First-principles data

1. 21R-carborundum (space group R3m, no. 160): r2SCAN NLO coefficient d_powder 6.15 pm/V, largest nonlinear optical coefficient d with fundamental and second harmonic polarised in the same direction 10.9 pm/V, Miller's rule coefficient Δ 0.035 pm/V
2. GeTa(PO₄)₃ (space group R3c, no. 161): r2SCAN NLO coefficient d_powder 1.22 pm/V, largest nonlinear optical coefficient d with fundamental and second harmonic polarised in the same direction 2.03 pm/V, Miller's rule coefficient Δ 0.167 pm/V
3. ordered MgTe₀.₈S₀.₂ (space group I4̄m2, no. 119): r2SCAN NLO coefficient d_powder 6.30 pm/V, largest nonlinear optical coefficient d with fundamental and second harmonic polarised in the same direction 8.61 pm/V, Miller's rule coefficient Δ 0.112 pm/V
4. Ag2ZnSiO4 (space group I-4): r2SCAN NLO coefficient d_powder 14.1 pm/V, largest nonlinear optical coefficient d with fundamental and second harmonic polarised in the same direction 19.3 pm/V, Miller's rule coefficient Δ 0.482 pm/V
5. tantalum oxide phosphate (space group Cc, no. 9): r2SCAN NLO coefficient d_powder 3.52 pm/V, largest nonlinear optical coefficient d with fundamental and second harmonic polarised in the same direction 7.66 pm/V, Miller's rule coefficient Δ 0.183 pm/V
6. strontium magnesium hydride SrMgH₄ (space group Cmc2₁, no. 36): r2SCAN NLO coefficient d_powder 1.68 pm/V, largest nonlinear optical coefficient d with fundamental and second harmonic polarised in the same direction 3.87 pm/V, Miller's rule coefficient Δ 0.077 pm/V
7. Ag₂CdSiSeS₃ (space group Cm, no. 8): r2SCAN NLO coefficient d_powder 8.88 pm/V, largest nonlinear optical coefficient d with fundamental and second harmonic polarised in the same direction 19.6 pm/V, Miller's rule coefficient Δ 0.064 pm/V
8. Ba2In2O5 (space group I-42m): r2SCAN NLO coefficient d_powder 7.57 pm/V, largest nonlinear optical coefficient d with fundamental and second harmonic polarised in the same direction 10.3 pm/V, Miller's rule coefficient Δ 0.245 pm/V
9. phosphorus dioxide fluoride (space group P2₁2₁2₁, no. 19): r2SCAN NLO coefficient d_powder 0.06 pm/V, largest nonlinear optical coefficient d with fundamental and second harmonic polarised in the same direction 0.08 pm/V, Miller's rule coefficient Δ 0.025 pm/V
10. β-LaSc3(BO3)4 (space group R32): r2SCAN NLO coefficient d_powder 1.61 pm/V, largest nonlinear optical coefficient d with fundamental and second harmonic polarised in the same direction 2.34 pm/V, Miller's rule coefficient Δ 0.103 pm/V
11. C₅H₉LuN₂O₈ (space group C222₁, no. 20): r2SCAN NLO coefficient d_powder 0.26 pm/V, largest nonlinear optical coefficient d with fundamental and second harmonic polarised in the same direction 0.35 pm/V, Miller's rule coefficient Δ 0.072 pm/V
12. barium tin telluride Ba₄SnTe₅ (space group I4, no. 79): r2SCAN NLO coefficient d_powder 21.5 pm/V, largest nonlinear optical coefficient d with fundamental and second harmonic polarised in the same direction 40.5 pm/V, Miller's rule coefficient Δ 0.123 pm/V
13. potassium zinc orthophosphate (space group Pna2₁, no. 33): r2SCAN NLO coefficient d_powder 0.59 pm/V, largest nonlinear optical coefficient d with fundamental and second harmonic polarised in the same direction 0.88 pm/V, Miller's rule coefficient Δ 0.177 pm/V
14. Ag₂CdGeS₄ (space group I4̄2m, no. 121): r2SCAN NLO coefficient d_powder 12.5 pm/V, largest nonlinear optical coefficient d with fundamental and second harmonic polarised in the same direction 17.0 pm/V, Miller's rule coefficient Δ 0.074 pm/V
15. Ag₃PSe₄ (space group I4̄2m, no. 121): r2SCAN NLO coefficient d_powder 61.4 pm/V, largest nonlinear optical coefficient d with fundamental and second harmonic polarised in the same direction 83.9 pm/V, Miller's rule coefficient Δ 0.125 pm/V
16. Te2Se (space group R3m): r2SCAN NLO coefficient d_powder 153 pm/V, largest nonlinear optical coefficient d with fundamental and second harmonic polarised in the same direction 267 pm/V, Miller's rule coefficient Δ 0.016 pm/V